Computed values

raspite (PbWO₄) in P2₁/c, (001)-oriented surface / the study of adsorption in HSE06+D4 (starting from r2SCAN's structures) / adsorption energy of OH by HSE06+D4: 2.39 eV